Simulation summary

crystal & space group & theory & remark & result \\
\hline
Pt$_4$Rb$_2$SeS$_5$ & Cm, #8 & PBEsol & - & unit cell volume 584.6 Å³; number of formula units Z 2; volume per atom 24.36 Å³ \\
NiRh$_2$AlC & P4/mmm, #123 & SCAN+rVV10 & - & unit cell volume 59.41 Å³; number of atoms in the cell 5 \\
MnGeN$_2$ & R-3m, #166 & PET-OMat-S (machine-learned potential) & not the ground state & unit cell volume (hexagonal axes) 130.4 Å³; number of formula units Z 3 \\
NbZrHf$_3$C$_3$N$_2$ & Imm2, #44 & PBEsol & - & unit cell volume (Z = 2) 234.7 Å³ \\
Tl$_2$Sb$_2$S & R-3m, #166 & r2SCAN+rVV10 & - & unit cell volume (hexagonal axes) 458.6 Å³; number of atoms in the cell 15 \\
Zr3Nb13 & Pm-3m & r²SCAN & - & unit cell volume 301.3 Å³; number of formula units Z 1; volume per atom 18.83 Å³ \\
CsNaPb2Te3 & R3m & r²SCAN & - & unit cell volume (hexagonal axes) 804.5 Å³; number of atoms in the cell 21 \\
Pt$_2$NiCo$_2$ & Amm2, #38 & PET-OMat-S (machine-learned potential) & - & unit cell volume (Z = 4) 259.0 Å³; volume per atom 12.95 Å³ \\